Crystal; Symmetry; Functional; Result
Zr3ReAl3Si2; P-62m; DFT-PBEsol; "unit cell volume (Z = 1) 152.7 Å³; volume per atom 16.96 Å³"
CuAu-ordered InAgSe2; -; HISS; "unit cell volume 111.1 Å³; number of atoms in the cell 4; volume per atom 27.77 Å³"
BiLa2Te; #141; r²SCAN+rVV10; "unit cell volume 560.6 Å³; number of atoms in the cell 16; volume per atom 35.04 Å³"
Al2GaSc2N5; #160; r²SCAN0; "unit cell volume (hexagonal axes) 287.5 Å³; number of formula units Z 3"
Zn4Be2TeS2Se3; #8; PET-OMat-S (machine-learned potential); "unit cell volume 508.8 Å³; number of atoms in the cell 24; volume per atom 21.20 Å³"
BaPd2Zn; Pmmn; DFT-r2SCAN; unit cell volume (8 atoms) 187.8 Å³
BiPbAg2Ca4; #166; PET-OMAD-S (machine-learned potential); "unit cell volume (hexagonal axes) 637.4 Å³; number of formula units Z 3"
VAl2FeO6; #146; r²SCAN+U; unit cell volume (hexagonal axes, Z = 3) 280.2 Å³
ordered CuS0.5Se0.5; #156; DFT (LDA); "unit cell volume 206.5 Å³; number of atoms in the cell 12; volume per atom 17.21 Å³"
Ag2SiS2Te; #44; PET-OMat-S (machine-learned potential); "unit cell volume (12 atoms) 299.5 Å³; volume per atom 24.96 Å³"
Mn2CuTlTe4; #44; r²SCAN+rVV10; "unit cell volume (32 atoms) 838.1 Å³; volume per atom 26.19 Å³"
MnP2; #58; DFT-r2SCAN; "unit cell volume 81.42 Å³; number of atoms in the cell 6; volume per atom 13.57 Å³"